Computed values

Compound, Symmetry, Case, Theory, Result
Tl₃SiTe₃, "P-1, triclinic", (100) facet, r2SCAN+rVV10, surface energy γ 0.32 J/m2
CsK₂At₃, "P-3m1, trigonal", -, r2SCAN+rVV10 shifted to the HSE06 gap, real part of the refractive index at 589 nm with the electric field perpendicular to c 1.86; refractive index n in the crystallographic c direction at λ = 589 nm 1.87
Ti₂Au₂In₃Ga, "Fmmm, orthorhombic", -, r2SCAN meta-GGA, cell volume per atom 18.4 Å³ per atom
CaClBr, "P2₁/m, monoclinic", -, DFT (PBEsol), "orientationally averaged electronic relative permittivity ε_r,∞ 3.326; long-wavelength refractive index n_∞ averaged over polarisation directions 1.824"